Simulation summary

Crystal  Space group  System  Theory  Remark  Result
C54 titanium digermanide  -  isolated Y solute atom  DFT-r2SCAN  it replaces Ti; with a chemical potential of -1.33 eV for the replaced atom  solution enthalpy referenced to the pure solute element -0.53 eV
Ti₇TaN₈  Fm3̄m  isolated Cu solute atom  DFT-r2SCAN  it replaces Ta; with a chemical potential of -1.56 eV for the replaced atom  solution enthalpy referenced to the pure solute element 1.22 eV
HfMnSb2  P-3m1  dilute W solute  DFT-r2SCAN  it replaces Mn; with a chemical potential of -0.35 eV for the replaced atom  solution enthalpy referenced to the pure solute element 1.68 eV
orthorhombic SrIrO₃  -  isolated Co solute atom  DFT-r2SCAN  it replaces Ir; with a chemical potential of 0.0 eV for the replaced atom  solution enthalpy referenced to the pure solute element -1.75 eV
IrPdB  Fdd2  isolated Nb solute atom  DFT-r2SCAN  it replaces Pd; with a chemical potential of -0.4 eV for the replaced atom  solution enthalpy referenced to the pure solute element -1.47 eV
Cu3Au-type Ni₃Pt  -  isolated Sc solute atom  DFT-r2SCAN  it replaces Ni; with a chemical potential of -0.05 eV for the replaced atom  solution enthalpy referenced to the pure solute element -1.76 eV
niobium phosphide  I4₁md  isolated Fe solute atom  DFT-r2SCAN  it replaces Nb; with a chemical potential of -2.11 eV for the replaced atom  solution enthalpy referenced to the pure solute element 0.83 eV
CoGa3  P42/mnm  dilute Cu solute  DFT-r2SCAN  it replaces Ga; with a chemical potential of -0.14 eV for the replaced atom  solution enthalpy referenced to the pure solute element 0.00 eV
tetragonal diiron boride  -  isolated Ru solute atom  DFT-r2SCAN  it replaces Fe; with a chemical potential of -0.19 eV for the replaced atom  solution enthalpy referenced to the pure solute element 0.12 eV
TiV₃N₄  Pm3̄m  isolated Co solute atom  DFT-r2SCAN  it replaces V; with a chemical potential of -1.68 eV for the replaced atom  solution enthalpy referenced to the pure solute element 1.00 eV
Nb₃Al₂C  P4₁32  dilute point defect O_C  DFT-r2SCAN  with a chemical potential of -1.48 eV for the replaced atom  solution enthalpy referenced to the pure solute element -4.29 eV
B2 CoAl  Pm-3m  dilute Ge solute  DFT-r2SCAN  it replaces Al; with a chemical potential of -1.07 eV for the replaced atom  solution enthalpy referenced to the pure solute element -0.01 eV
hcp Hf  P63/mmc  dilute Rh solute  DFT-r2SCAN  it replaces Hf  solution enthalpy referenced to the pure solute element -0.29 eV; ΔH_soln (at solute saturation) 1.63 eV; solute relaxation volume -11.6 Å³ per solute atom